Simulation summary

1. Pd15CuZn4 (space group No. 123): r²SCAN hull distance 37 meV/atom, atomization energy per atom 3.83 eV/atom, DOS at the Fermi level 1.02 per eV per atom, unrenormalized Sommerfeld coefficient γ0 48.0 mJ/(mol K²), volumetric mass density 11.05 g cm⁻³
2. CrRhPt2 (space group No. 123): r²SCAN hull distance 22 meV/atom, atomization energy per atom 5.36 eV/atom, DOS at the Fermi level 1.14 per eV per atom, unrenormalized Sommerfeld coefficient γ0 10.72 mJ/(mol K²), volumetric mass density 15.79 g cm⁻³, formation enthalpy with spin-orbit coupling -0.286 eV/atom
3. Sc3MgIn (space group No. 63): r²SCAN hull distance 19 meV/atom, atomization energy per atom 3.53 eV/atom, DOS at the Fermi level 0.66 per eV per atom, unrenormalized Sommerfeld coefficient γ0 7.75 mJ/(mol K²), volumetric mass density 3.95 g cm⁻³
4. Hf2TaPt9 (space group No. 123): r²SCAN hull distance 76 meV/atom, atomization energy per atom 6.93 eV/atom, DOS at the Fermi level 0.54 per eV per atom, unrenormalized Sommerfeld coefficient γ0 15.4 mJ/(mol K²), volumetric mass density 19.91 g cm⁻³, formation enthalpy with spin-orbit coupling -0.927 eV/atom
5. Ni2CoTe3 (space group No. 11): r2SCAN+rVV10 hull distance 88 meV/atom, atomization energy per atom 3.83 eV/atom, DOS at the Fermi level 0.50 per eV per atom, unrenormalized Sommerfeld coefficient γ0 7.02 mJ/(mol K²), volumetric mass density 7.44 g cm⁻³, formation enthalpy with spin-orbit coupling -0.106 eV/atom
6. VAlGe (space group Fdd2): r²SCAN hull distance 45 meV/atom, atomization energy per atom 4.30 eV/atom, DOS at the Fermi level 0.29 per eV per atom, unrenormalized Sommerfeld coefficient γ0 2.04 mJ/(mol K²), volumetric mass density 5.74 g cm⁻³
7. Ca6AuBi5 (space group No. 65): r2SCAN+rVV10 hull distance 116 meV/atom, atomization energy per atom 3.34 eV/atom, DOS at the Fermi level 0.42 per eV per atom, unrenormalized Sommerfeld coefficient γ0 11.8 mJ/(mol K²), volumetric mass density 7.02 g cm⁻³, formation enthalpy with spin-orbit coupling -0.852 eV/atom
8. Rb3Sc2PaTe6 (space group No. 12): r2SCAN+rVV10 hull distance 19 meV/atom, atomization energy per atom 4.08 eV/atom, DOS at the Fermi level 0.64 per eV per atom, unrenormalized Sommerfeld coefficient γ0 18.1 mJ/(mol K²), volumetric mass density 5.30 g cm⁻³, formation enthalpy with spin-orbit coupling -1.334 eV/atom
9. Sr2PdIn8 (space group No. 123): r²SCAN hull distance 62 meV/atom, atomization energy per atom 2.87 eV/atom, DOS at the Fermi level 0.40 per eV per atom, unrenormalized Sommerfeld coefficient γ0 10.2 mJ/(mol K²), volumetric mass density 6.95 g cm⁻³
10. KEu2F8 (space group No. 12): r²SCAN hull distance 12 meV/atom, atomization energy per atom 4.58 eV/atom, DOS at the Fermi level 0.82 per eV per atom, unrenormalized Sommerfeld coefficient γ0 21.2 mJ/(mol K²), volumetric mass density 5.16 g cm⁻³
11. MgSn2Bi (space group No. 11): r2SCAN+rVV10 hull distance 110 meV/atom, atomization energy per atom 2.84 eV/atom, DOS at the Fermi level 0.34 per eV per atom, unrenormalized Sommerfeld coefficient γ0 3.20 mJ/(mol K²), volumetric mass density 7.20 g cm⁻³, formation enthalpy with spin-orbit coupling -0.014 eV/atom
12. CaMg2Pt (space group No. 62): r²SCAN hull distance 0.0 meV/atom, atomization energy per atom 3.48 eV/atom, DOS at the Fermi level 0.52 per eV per atom, unrenormalized Sommerfeld coefficient γ0 4.96 mJ/(mol K²), volumetric mass density 5.29 g cm⁻³, formation enthalpy with spin-orbit coupling -0.665 eV/atom
13. La2RhIr (space group No. 38): r²SCAN hull distance 48 meV/atom, atomization energy per atom 5.86 eV/atom, DOS at the Fermi level 0.26 per eV per atom, unrenormalized Sommerfeld coefficient γ0 2.48 mJ/(mol K²), volumetric mass density 10.01 g cm⁻³, formation enthalpy with spin-orbit coupling -0.737 eV/atom
14. Fe3NiAs8 (space group P2/m): r²SCAN hull distance 3 meV/atom, atomization energy per atom 3.64 eV/atom, DOS at the Fermi level 0.22 per eV per atom, unrenormalized Sommerfeld coefficient γ0 6.1 mJ/(mol K²), volumetric mass density 7.35 g cm⁻³
15. TiCoIrZn (space group No. 216): r²SCAN hull distance 0.0 meV/atom, atomization energy per atom 5.05 eV/atom, DOS at the Fermi level 0.27 per eV per atom, unrenormalized Sommerfeld coefficient γ0 2.52 mJ/(mol K²), volumetric mass density 11.39 g cm⁻³, formation enthalpy with spin-orbit coupling -0.542 eV/atom
16. Cs2CeTa2O7 (space group No. 12): r2SCAN+U hull distance 39 meV/atom, DOS at the Fermi level 0.33 per eV per atom, unrenormalized Sommerfeld coefficient γ0 9.2 mJ/(mol K²), volumetric mass density 7.48 g cm⁻³, Fermi-level density of states g(EF) in the presence of SOC 0.32 per eV per atom